Computed values

- IrMo3Te5 in P-1, triclinic: r2SCAN+rVV10 net moment 0.00 μB per atom